With GGA-PBE, we obtain for Tm3Ag7In2 [P-3m1] a bulk modulus K of 80 GPa.